Formula, Symmetry, Case, Functional, Remark, Result
LiTa3O8, P21/c, at 300 K, DFT-r2SCAN, -, lattice contribution to the thermal conductivity 3.3 W m⁻¹ K⁻¹; isotopically pure lattice thermal conductivity 3.3 W m⁻¹ K⁻¹; lattice thermal conductivity at a grain size of 100 nm 2.4 W m⁻¹ K⁻¹; lattice thermal diffusivity 1.2 mm²/s; isochoric volumetric heat capacity 2.71 MJ/(m³ K); heat-capacity-weighted anharmonic linewidth-to-frequency ratio in percent 2.7
Nb2Co6B, Fm-3m, -, DFT-r2SCAN, -, 11 component of the elastic stiffness tensor in Voigt notation 356 GPa; 12 component of the elastic stiffness tensor in Voigt notation 155 GPa; 44 component of the elastic stiffness tensor in Voigt notation 110 GPa
La2Pd3P, "Fmmm, no. 69", -, DFT-r2SCAN, -, average net Bader charge per La atom 1.64 e; average net Bader charge per Pd atom -0.80 e; average net Bader charge per P atom -0.90 e
rutile RhO2(101) slab, -, terminated by O over Rh, DFT-r2SCAN, -, tensile surface stress τ averaged over in-plane directions 1.1 N/m
Fr2O2, "Immm, no. 71", -, r2SCAN+rVV10, -, average net Bader charge per Fr atom 0.82 e; average net Bader charge per O atom -0.82 e
MgSiAsP, "I2_12_12_1, no. 24", -, "r2SCAN+rVV10, for one domain at 0 K", -, absolute value of the piezoelectric charge constant d33 along the c axis 0.0 pC/N
AlGeO3, P-31m, -, DFT-r2SCAN, -, bulk elastic modulus 146 GPa
YbB, "Cmcm, no. 63", -, r2SCAN+D4, -, bulk elastic modulus 59 GPa
YCo2Si(100) slab, "Cmcm, no. 63", terminated by YCo2Si over YCo2Si, DFT-r2SCAN, -, "surface relaxation Δz of the outer Y atoms (relative to the slab center, outward positive) -0.07 angstrom; surface relaxation Δz of the outer Si atoms (relative to the slab center, outward positive) 0.04 angstrom"
Ge9Si, "R3m, no. 160", -, DFT (LDA), -, min. optical phonon freq. at Γ (imag. as negative) 48.50 cm⁻¹
In4Ga4As3Sb5, P1, "neutral Ga vacancy (site 2 of 4), 32-atom cell, from the pure elements", DFT-PBEsol, doubtful, formation enthalpy 2.2 eV
CdIn2GeAs4, "I-42m, no. 121", Pr_Cd center, r2SCAN+rVV10 with HSE06 band edges, 4f levels left out, (+1/0) thermodynamic transition level above the valence band edge 0.46 eV; (+1/0) thermodynamic transition level below the conduction band edge 0.00 eV